DFT results

Q: What does r2SCAN's bands fitted to HSE06's (with spin-orbit coupling) give for CuGa2AsTe2 (I-4m2)?
A: The band gap of the bands used, in HSE06 with spin-orbit coupling is 0.76 eV.

Task: estimate the r2SCAN's bands fitted to HSE06's (with spin-orbit coupling) result for BaSrHgSn (F-43m, cubic).
Answer: band gap of the bands used, in HSE06 with spin-orbit coupling 0.22 eV

Q: What does r2SCAN's bands fitted to HSE06's (with spin-orbit coupling) give for Pd3TeO6 (C2/m, monoclinic) (temperature: 900, bands: hse06, carriers: electrons, doping: 19)?
A: The band gap of the bands used, in HSE06 with spin-orbit coupling is 1.71 eV.

Task: estimate the r2SCAN's bands fitted to HSE06's (with spin-orbit coupling) result for skippenite (Bi2TeSe2).
Answer: band gap of the bands used, in HSE06 with spin-orbit coupling 0.19 eV

Q: What does r2SCAN's bands fitted to HSE06's (with spin-orbit coupling) give for CdZn2Te3 (Cc)?
A: The band gap of the bands used, in HSE06 with spin-orbit coupling is 1.71 eV.

Task: estimate the r2SCAN's bands fitted to HSE06's (with spin-orbit coupling) result for KAg3Sn4Ge3Si3As12 (P1).
Answer: band gap of the bands used, in HSE06 with spin-orbit coupling 0.45 eV